Calculated properties

compound  symmetry  functional  width of the hyperbolic region [eV]  average interband contribution to Im(ε) in the 800–2500 nm range
MgAu6Zn12  R-3  r²SCAN  0.00  51
Zn6Ga5Al  C2/m, monoclinic  r²SCAN  0.00  35
Y3AgIn2  P4/mmm, tetragonal  r²SCAN  0.00  27
Mg4ScNb3N8  R-3m, rhombohedral  r²SCAN  0.28  2.7
Ti8Au2C3N3  P-3m1, trigonal  r²SCAN  0.00  54
TmAu  Cmcm  r²SCAN  0.00  42
YSc2Mg6  P6/mmm  r²SCAN  0.00  37
La4CoAu2  C2/m, monoclinic  r²SCAN  0.00  42
Mg2Al  Cmcm, orthorhombic  r²SCAN  0.00  77
Sc3Mg2Zr  P4/mmm, tetragonal  r²SCAN  0.00  37
ordered AuSb0.5As0.5  R-3m, rhombohedral  r²SCAN  0.00  68
Ba2CuAu6Ge  R-3m, rhombohedral  r²SCAN  0.00  25